Simulation summary

- orthorhombic ScPd2Ge in Cmcm: r²SCAN absorption cross section per unit volume of a small sphere in water from 400 to 700 nm 15 μm²/μm³, absorption cross section per unit volume of a small sphere in water from 700 to 1350 nm 5.9 μm²/μm³
- tetragonal CaNiGa3Ge in I4mm: r²SCAN absorption cross section per unit volume of a small sphere in water from 400 to 700 nm 12 μm²/μm³, absorption cross section per unit volume of a small sphere in water from 700 to 1350 nm 4.4 μm²/μm³
- cubic V6MnIn in Pm-3: r²SCAN absorption cross section per unit volume of a small sphere in water from 400 to 700 nm 12 μm²/μm³, absorption cross section per unit volume of a small sphere in water from 700 to 1350 nm 3.1 μm²/μm³
- orthorhombic MgAu2Al2 in Pmmn: r²SCAN absorption cross section per unit volume of a small sphere in water from 400 to 700 nm 17 μm²/μm³, absorption cross section per unit volume of a small sphere in water from 700 to 1350 nm 5.0 μm²/μm³
- Mg4Cu2Ga3 in C2/m: r²SCAN absorption cross section per unit volume of a small sphere in water from 400 to 700 nm 11 μm²/μm³, absorption cross section per unit volume of a small sphere in water from 700 to 1350 nm 3.4 μm²/μm³
- tetragonal Ba2ScPt7As3 in I-4m2: r²SCAN absorption cross section per unit volume of a small sphere in water from 400 to 700 nm 17 μm²/μm³, absorption cross section per unit volume of a small sphere in water from 700 to 1350 nm 5.0 μm²/μm³
- tetragonal HfNbCu2Sn4 in P4mm: r²SCAN absorption cross section per unit volume of a small sphere in water from 400 to 700 nm 11 μm²/μm³, absorption cross section per unit volume of a small sphere in water from 700 to 1350 nm 3.2 μm²/μm³
- Sc6C2NSe3 in C2/m: r²SCAN absorption cross section per unit volume of a small sphere in water from 400 to 700 nm 10 μm²/μm³, absorption cross section per unit volume of a small sphere in water from 700 to 1350 nm 4.3 μm²/μm³
- tetragonal Mg2TiIr5Si2 in P4/mbm: r²SCAN absorption cross section per unit volume of a small sphere in water from 400 to 700 nm 13 μm²/μm³, absorption cross section per unit volume of a small sphere in water from 700 to 1350 nm 3.6 μm²/μm³
- orthorhombic ScTi5Fe6 in Immm: r²SCAN absorption cross section per unit volume of a small sphere in water from 400 to 700 nm 6.9 μm²/μm³, absorption cross section per unit volume of a small sphere in water from 700 to 1350 nm 2.3 μm²/μm³
- orthorhombic Sc2HfCu4Si4 in Immm: r²SCAN absorption cross section per unit volume of a small sphere in water from 400 to 700 nm 11 μm²/μm³, absorption cross section per unit volume of a small sphere in water from 700 to 1350 nm 5.5 μm²/μm³
- cubic RhIrCuSn in F-43m: r²SCAN absorption cross section per unit volume of a small sphere in water from 400 to 700 nm 18 μm²/μm³, absorption cross section per unit volume of a small sphere in water from 700 to 1350 nm 5.8 μm²/μm³
- orthorhombic YRh2Zn10 in Fmmm: r²SCAN absorption cross section per unit volume of a small sphere in water from 400 to 700 nm 18 μm²/μm³, absorption cross section per unit volume of a small sphere in water from 700 to 1350 nm 3.7 μm²/μm³
- NiZnAl4 in I41/amd: r²SCAN absorption cross section per unit volume of a small sphere in water from 400 to 700 nm 10 μm²/μm³, absorption cross section per unit volume of a small sphere in water from 700 to 1350 nm 8.6 μm²/μm³
- Ca5YbO6 in C2/m: r²SCAN absorption cross section per unit volume of a small sphere in water from 400 to 700 nm 4.3 μm²/μm³, absorption cross section per unit volume of a small sphere in water from 700 to 1350 nm 4.9 μm²/μm³
- tetragonal Y4AgAl3 in P4/mmm: r²SCAN absorption cross section per unit volume of a small sphere in water from 400 to 700 nm 14 μm²/μm³, absorption cross section per unit volume of a small sphere in water from 700 to 1350 nm 3.9 μm²/μm³